First-principles data

Crystal; Symmetry; Functional; Result
Li2MgPdO3; Pmmn; r²SCAN; "conventional cell volume 143.1 Å³; number of formula units Z 2; volume per atom 10.22 Å³"
PdCoPt4; Pmmm; EAM (force field); conventional cell volume (Z = 1) 85.36 Å³
β-BaHfP2O8; -; MACE-MPA-0 (machine-learned potential); "unit cell volume 188.1 Å³; number of atoms in the cell 12"
ScIr2Al3; P6/mmm; MACE-MPA-0 (machine-learned potential); "unit-cell volume 96.98 Å³; number of atoms in the cell 6; volume per atom 16.16 Å³"
Au4InGa; C2; GGA-PBEsol; "cell volume 218.3 Å³; number of formula units Z 2; volume per atom 18.19 Å³"
Fe3Ni; Fm-3m; r²SCAN; "unit cell volume (16 atoms) 185.6 Å³; volume per atom 11.60 Å³"
Sc3InO6; Pcca; r²SCAN; "unit-cell volume 976.8 Å³; number of atoms in the cell 80"
BaCu2SnS2Se2; C2; PET-OMAD-S (machine-learned potential); volume of the unit cell (16 atoms) 385.5 Å³